We ran MACE-MPA-0 (machine-learned potential) on Pt2Ru2GeSi3 (Pm, monoclinic) and found that its heat of formation is -0.6 eV atom⁻¹. When CuAlI2Br2 (C2, monoclinic) is calculated with r²SCAN+rVV10, the heat of formation is -0.8 eV atom⁻¹. We ran HSE06 hybrid DFT on Y2AgSe (Cmcm) (remark: doubtful: it includes the strain energy of another functional's geometry) and found that its heat of formation is -1.2 eV atom⁻¹. When Ca4MgIr3O14 (R-3m, rhombohedral) is calculated with r2SCAN meta-GGA, the heat of formation is -1.9 eV atom⁻¹. We ran r2SCAN meta-GGA on NbMo4N3 (C2/m, monoclinic) and found that its heat of formation is -0.5 eV atom⁻¹. When Ag2Au6Ga (Immm, orthorhombic) is calculated with r2SCAN meta-GGA, the heat of formation is 0.0 eV atom⁻¹. We ran r2SCAN meta-GGA on BaCaLa2O2F6 (P4mm) and found that its heat of formation is -4.2 eV atom⁻¹. We ran r2SCAN meta-GGA on PdGa6Al (C2/m) and found that its heat of formation is -0.1 eV atom⁻¹. When Cs2Bi2NpS6 (C2/m, monoclinic) is calculated with r²SCAN+rVV10, the heat of formation is -1.2 eV atom⁻¹. We ran r2SCAN meta-GGA on Mn2Rh4GaAl (P4/mmm, tetragonal) and found that its heat of formation is -0.8 eV atom⁻¹. When Mg3SnSe4 (Cmmm, orthorhombic) is calculated with GGA-PBEsol, the heat of formation is -1.0 eV atom⁻¹. We ran r2SCAN meta-GGA on Ta5N3 (P21) and found that its heat of formation is -1.1 eV atom⁻¹. When Sr2CuTaO6 (R-3) is calculated with r²SCAN+U, the heat of formation is -2.7 eV atom⁻¹. We ran r2SCAN meta-GGA on La5Ru3 (P-1, triclinic) and found that its heat of formation is -0.3 eV atom⁻¹. When BaSrHfS4 (P21/m, monoclinic) is calculated with MACE-MPA-0+D3(BJ) (machine-learned potential), the heat of formation is -2.0 eV atom⁻¹. When Ba12BiV7O30(O2) (Cm, monoclinic) is calculated with r2SCAN meta-GGA, the heat of formation is -3.0 eV atom⁻¹. When Li3Pa3USe8 (R-3m, rhombohedral) is calculated with r2SCAN meta-GGA, the heat of formation is -1.5 eV atom⁻¹. We ran rSCAN on HfNbTa2C4 (P2/m, monoclinic) (remark: doubtful: it includes the strain energy of another functional's geometry) and found that its heat of formation is -0.9 eV atom⁻¹. We ran r²SCAN+rVV10 on TlAuNpTe3 (P21/m, monoclinic) and found that its heat of formation is -0.7 eV atom⁻¹. When La2InTe (Cmcm) is calculated with r2SCAN meta-GGA, the heat of formation is -1.3 eV atom⁻¹. We ran r2SCAN meta-GGA on LaRu2Al3 (Cmcm, orthorhombic) and found that its heat of formation is -0.6 eV atom⁻¹. We ran r2SCAN meta-GGA on ScMo2N3 (C2/m, monoclinic) and found that its heat of formation is -1.1 eV atom⁻¹. When SrPbCdO2Br2 (Cm, monoclinic) is calculated with r2SCAN meta-GGA, the heat of formation is -1.8 eV atom⁻¹. When Ni2Co7 (Immm, orthorhombic) is calculated with r2SCAN meta-GGA, the heat of formation is 0.0 eV atom⁻¹. When La3Ni8Zn (R3m, rhombohedral) is calculated with r2SCAN meta-GGA, the heat of formation is -0.3 eV atom⁻¹. When Ti2GeWN6 (R-3m) is calculated with r2SCAN meta-GGA, the heat of formation is -0.6 eV atom⁻¹. We ran r2SCAN meta-GGA on Hf3VFe8 (R3m, rhombohedral) and found that its heat of formation is -0.2 eV atom⁻¹. When C13H19NO4S (P21, monoclinic) is calculated with r²SCAN+rVV10, the heat of formation is -0.3 eV atom⁻¹. When NbCu2Al (Fm-3m, cubic) is calculated with GGA-PBEsol, the heat of formation is -0.1 eV atom⁻¹. When GaAlB2P4 (P3m1) is calculated with GGA-PBEsol, the heat of formation is -0.2 eV atom⁻¹. When MgCd3HgO5 (Cm, monoclinic) is calculated with MACE-MPA-0 (machine-learned potential), the heat of formation is -1.3 eV atom⁻¹. When Pd3Zn2Al (Cmmm) is calculated with SOGGA, the heat of formation is -0.7 eV atom⁻¹.